Computed values

At the r²SCAN+rVV10 level, monoclinic barium nickel antimonide (Ba3Ni4Sb6) (C2/m, No. 12) shows a total magnetic moment of 0.00 μB/formula unit. At the r2SCAN meta-GGA level, hexagonal barium vanadium oxide (BaVO3) (P6_3/mmc, No. 194) shows a net moment per formula unit of 1.0 μB. At the HSE06 hybrid DFT level, hexagonal disodium carbonate shows a total magnetic moment of 0.00 μB per formula unit. At the r2SCAN meta-GGA level, cubic W-Mo-Cr compound WMo2Cr (F-43m, No. 216) shows a total spin moment of 0.27 μB per formula unit.